Formula & Symmetry & Functional & Result \\
\hline
MgIn$_2$N$_2$ & No. 166 & Boltzmann equation in r²SCAN & proportion of κ$_L$ due to wave-like phonon tunnelling at room temperature (Boltzmann equation, r2SCAN) 1.69 %; lattice thermal conductivity anisotropy ratio κ$_{max}$/κ$_{min}$ at room temperature (BTE, r2SCAN) 1.07; lowest directional κ$_L$ at room temperature (r2SCAN, phonon BTE) 9.25 W/m-K; mode-averaged phonon linewidth normalized by frequency at room temperature with the r2SCAN meta-GGA 2.8 %; r2SCAN direction-averaged lattice thermal conductivity κ$_L$ at room temperature 9.68 W/m-K \\
Sc$_2$SiSe & No. 63 & Boltzmann equation in r²SCAN+rVV10 & proportion of κ$_L$ due to wave-like phonon tunnelling at room temperature (Boltzmann equation, r2SCAN) 1.23 %; r2SCAN BTE mode-averaged phonon linewidth normalized by frequency at room temperature 0.58 % \\